DFT results

Q: What does r2SCAN+rVV10 give for a (001)-oriented monoclinic Ba2Sb2O2Se3 surface [C2/m] (top layer a half-occupied layer of Se, then Sb, Se and O)?
A: The surface energy per unit area is 0.45 J/m2.

Task: estimate the r²SCAN result for a (101)-oriented tetragonal RuNi4Al5 surface [P4/m] (10.7 Å film) (remark: doubtful: it includes the strain energy of another functional's geometry).
Answer: surface energy per unit area 2.37 J/m2

Task: estimate the r²SCAN result for a (11-20)-oriented hexagonal TmNi3Ga2 surface [P6/mmm] (no spin).
Answer: surface energy per unit area 1.77 J/m2

Task: estimate the r²SCAN result for a (10-11)-oriented ilmenite-type CuVO3 surface [R-3] (top layer O, then Cu).
Answer: surface energy per unit area 0.79 J/m2